First-principles data

compound & symmetry & method & result \\
\hline
rhombohedral Cd$_2$Zn$_5$Se$_7$ & #160 & PET-MAD-S 1.6 (machine-learned potential) & volume of the unit cell (hexagonal axes, Z = 3) 1025 Å³ \\
orthorhombic Al(OH)$_2$F·H$_2$O & #36 & r2SCAN+rVV10 & volume of the unit cell 274.0 Å³; number of atoms in the cell 36; volume per atom 7.610 Å³ \\